Calculated properties

Q: What does DFT (r2SCAN) give for strontium hexafluorosilicate (R-3m)?
A: The electron density-of-states effective mass is 0.51 m_e, the conduction band effective density of states N_c at 300 K is 9.2e+18 per cm³, the spacing of the two lowest CBs is 2.19 eV, the valence-band hole effective mass is 3.0 m_e, the m*_DOS,h is 3.3 m_e and the effective DOS N_v (T = 300 K) is 1.5e+20 per cm³.

Q: What does DFT (r2SCAN) give for Sr2Bi3V3O14 (P-1)?
A: The electron density-of-states effective mass is 5.2 m_e, the conduction band effective density of states N_c at 300 K is 3e+20 per cm³, the spacing of the two lowest CBs is 0.00 eV, the valence-band hole effective mass is 5.4 m_e, the m*_DOS,h is 6.6 m_e and the effective DOS N_v (T = 300 K) is 4.2e+20 per cm³.

Task: estimate the r2SCAN+U result for NaLaCoWO6 (P2_1).
Answer: electron density-of-states effective mass 6.6 m_e, conduction band effective density of states N_c at 300 K 4.3e+20 per cm³, energy separation to the next conduction band of the same spin 0.04 eV, valence-band hole effective mass 6.7 m_e, m*_DOS,h 5.8 m_e and effective DOS N_v (T = 300 K) 3.5e+20 per cm³

Q: What does DFT (r2SCAN) give for MgSiAsP (I2_12_12_1)?
A: The electron density-of-states effective mass is 0.35 m_e, the conduction band effective density of states N_c at 300 K is 5.3e+18 per cm³, the spacing of the two lowest CBs is 1.04 eV, the valence-band hole effective mass is 0.49 m_e, the m*_DOS,h is 0.48 m_e and the effective DOS N_v (T = 300 K) is 8.3e+18 per cm³.

Q: What does r2SCAN+rVV10 give for KIn2PuI6 (R3)?
A: The electron density-of-states effective mass is 16 m_e, the conduction band effective density of states N_c at 300 K is 1.6e+21 per cm³, the energy separation to the next conduction band of the same spin is 0.01 eV, the opposite-spin CB edge relative to the overall CB minimum is 1.70 eV, the valence-band hole effective mass is 1.0 m_e and the m*_DOS,h is 0.63 m_e.

Q: What does r2SCAN+rVV10 give for In2GaPuBr6 (R3)?
A: The electron density-of-states effective mass is 12 m_e, the conduction band effective density of states N_c at 300 K is 9.8e+20 per cm³, the energy separation to the next conduction band of the same spin is 0.00 eV, the opposite-spin CB edge relative to the overall CB minimum is 1.47 eV, the m*_DOS,h is 16 m_e and the effective DOS N_v (T = 300 K) is 1.6e+21 per cm³.

Task: estimate the r2SCAN+rVV10 result for Na2TlTbCl6 (R3).
Answer: electron density-of-states effective mass 6.7 m_e, conduction band effective density of states N_c at 300 K 4.4e+20 per cm³, spacing of the two lowest CBs 0.04 eV, valence-band hole effective mass 4.3 m_e, m*_DOS,h 5.0 m_e and effective DOS N_v (T = 300 K) 2.8e+20 per cm³

Q: What does r2SCAN+rVV10 give for C18H24N2O4 (P-1)?
A: The electron density-of-states effective mass is 4.2 m_e, the conduction band effective density of states N_c at 300 K is 2.2e+20 per cm³, the spacing of the two lowest CBs is 0.19 eV, the valence-band hole effective mass is 15 m_e, the m*_DOS,h is 13 m_e and the effective DOS N_v (T = 300 K) is 1.2e+21 per cm³.